Computed values

rhombohedral InGaSSe (R3m) | PBE+D3(BJ) | unit cell volume (hexagonal axes, 12 atoms): 303.2 Å³
monoclinic niobium tungsten oxide NbWO4 (Cm) | PBE+D3(BJ) | conventional cell volume: 142.7 Å³ | number of atoms in the cell: 12 | volume per atom: 11.89 Å³
LiAgF4 (P21/c) | r2SCAN+rVV10 | conventional cell volume: 144.6 Å³ | number of formula units Z: 2
monoclinic strontium yttrium selenide SrY2Se4 (P2/m) | PBEsol | volume of the unit cell: 205.2 Å³ | number of formula units Z: 1
rhombohedral LuHf2B2N2 (R-3m) | optB86b-vdW | cell volume (hexagonal axes): 236.7 Å³ | number of formula units Z: 3
tetragonal barium zinc antimonide BaZn2Sb2 (I4/mmm) | r2SCAN+rVV10 | unit cell volume (Z = 2): 271.6 Å³
Ba3Zn6Si4TeO20 (C2/m) | r2SCAN | volume of the conventional unit cell (68 atoms): 901.0 Å³
Sb2XeF12 (P21) | r2SCAN+rVV10 | unit cell volume (30 atoms): 491.7 Å³
Ta3SnC (Cmcm) | PBEsol | conventional cell volume (Z = 4): 316.5 Å³
monoclinic FeIn4SbO10 (Pm) | r2SCAN+U | unit cell volume (64 atoms): 777.0 Å³ | volume per atom: 12.14 Å³
hexagonal scandium cobalt boride ScCo3B2 (P6/mmm) | MS-B86bl | volume of the unit cell (6 atoms): 60.59 Å³
rhombohedral ordered Hf0.2Zr0.8Se2 (R-3m) | PBE | volume of the unit cell (hexagonal axes): 1067 Å³ | number of atoms in the cell: 45
orthorhombic In4NAs3 (Pmm2) | LDA | volume of the unit cell (Z = 1): 188.3 Å³ | volume per atom: 23.54 Å³
monoclinic cesium vanadium sulfide Cs5V2S6 (C2/c) | r2SCAN+rVV10 | conventional cell volume (Z = 4): 1876 Å³
trigonal ordered HgS0.5Se0.5 (P3m1) | SevenNet-l3i5 (machine-learned potential) | unit cell volume (4 atoms): 115.9 Å³
monoclinic intermetallic La4Pd4ZnSn3 (Pm) | HSE06 | unit cell volume: 286.7 Å³ | number of atoms in the cell: 12 | volume per atom: 23.89 Å³
tetragonal titanium chromium nitride TiCrN (P4/nmm) | HSE06 | conventional cell volume (6 atoms): 60.49 Å³
hexagonal scandium indium telluride Sc10In3Te3 (P-62m) | r2SCAN | unit-cell volume (16 atoms): 370.6 Å³ | volume per atom: 23.16 Å³
baddeleyite-type TaNO | r2SCAN | conventional cell volume (12 atoms): 128.0 Å³ | volume per atom: 10.66 Å³
monoclinic platinum palladium silicide PtPdSi2 (P21/m) | PBEsol | conventional cell volume (Z = 2): 117.8 Å³ | volume per atom: 14.73 Å³
trigonal MgZr2N2Cl4 (P-3m1) | r2SCAN+rVV10 | volume of the conventional unit cell: 170.0 Å³ | number of atoms in the cell: 9
tetragonal cesium zinc tin iodide Cs2ZnSnI6 (P4/m) | PBEsol | unit cell volume (Z = 1): 407.2 Å³
CrB-type NiB | LDA | volume of the conventional unit cell: 61.04 Å³ | number of atoms in the cell: 8
triclinic intermetallic Li3Cu8 (P-1) | r2SCAN | volume of the conventional unit cell: 129.6 Å³ | number of atoms in the cell: 11
monoclinic intermetallic Pt2Ni3 (C2/m) | LDA | unit cell volume (10 atoms): 120.9 Å³
wolframite InTaO4 (P2/c) | r2SCAN+rVV10 | unit cell volume (12 atoms): 143.9 Å³ | volume per atom: 11.99 Å³
trigonal TlCrGeCl6 (P312) | r2SCAN+U+rVV10 | unit cell volume: 251.9 Å³ | number of formula units Z: 1 | volume per atom: 27.99 Å³
monoclinic CsHgSF (C2/m) | HSE06 | cell volume V (16 atoms): 551.5 Å³
trigonal intermetallic CaNi2LiZn2 (P-3m1) | PBEsol | unit cell volume (6 atoms): 95.43 Å³ | volume per atom: 15.90 Å³
hexagonal calcium copper phosphide CaCuP (P63/mmc) | r2SCAN | unit cell volume: 109.9 Å³ | number of atoms in the cell: 6
sillenite-type Bi12TiO20 | HSE06 | unit cell volume (66 atoms): 1073 Å³
Pb3SrTa2S9 (P-3m1) | PBEsol | unit cell volume: 398.7 Å³ | number of formula units Z: 1